SnSb in P63/mmc | PBE | unit cell volume: 120.0 Å³ | number of formula units Z: 2 | volume per atom: 29.99 Å³